Pb3P4O13 (space group P-1, triclinic) / r2SCAN shifted to the HSE06 gap+SOC / refractive index at long wavelengths 1.85 / electronic permittivity 3.44 / refractive index at 589 nm 1.89 / birefringence at long wavelengths 0.015 / birefringence at 589 nm 0.018 / Abbe number 35
V5Ge (space group Cmmm, orthorhombic), (1 0 0)-oriented surface, 10.3 Å thick layer / SG4 / work function 4.78 eV
hexagonal RbMnCl3 / r2SCAN+U+rVV10 / energy above hull 0.0 meV/atom / density 3.16 g/cm³; vs experimental value: density = 3.09 g/cm³ (hexagonal, hexagonal BaTiO3 type, pycnometry)
Fe4(PO4)3 (space group C2/c, monoclinic) / r2SCAN+U / net magnetic moment 0.00 μB/atom
wolframite-type MgWO4 (space group P2/c, monoclinic), O_i defect / r2SCAN with HSE06 band edges / zero phonon line (hole capture at charge -2) 3.09 eV / relaxation energy (hole capture at charge -2) 1.38 eV / mean phonon energy (hole capture at charge -2) 51 meV / lower bound on the Huang Rhys factor (hole capture at charge -2) 27.1 / classical barrier to nonradiative capture (hole capture at charge -2) 0.53 eV / emission peak if radiative (hole capture at charge -2) 1.71 eV
chalcopyrite CuGaS2 (space group I-42d), Mg on Cu's site, in the growth that favours it most / r2SCAN with HSE06 band edges (remark: further charges may be stable) / formation energy with Fermi level at valence band top (charge +1) -0.51 eV / formation energy with Fermi level at valence band top (charge 0) 1.61 eV / formation energy with Fermi level at valence band top (charge -1) 4.17 eV
ScMg2Au3 (space group P-3m1) / r²SCAN (remark: metallic, and in good metals electrons carry most of the heat) / bulk over shear modulus 2.82 / longitudinal sound speed 3.75 km/s / transverse sound speed 1.84 km/s / mean sound speed 2.06 km/s / Debye temperature 234 K / minimum lattice thermal conductivity 0.60 W/(m K)
TaWN (space group P4/nmm, tetragonal) / LDA / density of states within about 0.2 eV of the Fermi level 0.242 states/eV per atom